DFT results

Task: estimate the r2SCAN+rVV10 result for InHfSe2 in R3m.
Answer: colour CIELAB (L*) 67, colour CIELAB (a*) -9, colour CIELAB (b*) -3 and colour CIELAB (C*) 10